PBE+D3 predicts that BiSbTe2 (P3m1) has a unit cell volume (Z = 3) of 404.4 Å³.
r2SCAN gives BaCdGeS4 (I-4) a unit cell volume (14 atoms) of 375.9 Å³ and a volume per atom of 26.85 Å³.
r2SCAN gives Mg3Zn2O5 (Immm) a unit cell volume of 189.2 Å³ and a number of atoms in the cell of 20.
r2SCAN predicts that Nb2Sn (Cmcm) has a unit cell volume of 229.0 Å³ and a number of atoms in the cell of 12.
r2SCAN gives Mg3HgS4 (P-43m) a unit cell volume of 187.1 Å³ and a number of atoms in the cell of 8.
SevenNet-l3i5 (machine-learned potential) predicts that Lu6AlGaO12 (R-3) has a unit cell volume (hexagonal axes) of 761.3 Å³ and a number of formula units Z of 3.
BEEF-vdW gives LaIrPd (Imma) a unit cell volume of 240.0 Å³ and a number of formula units Z of 4.
r²SCAN+U predicts that pyrochlore Lu2Mn2O7 has a unit cell volume (Z = 8) of 944.2 Å³.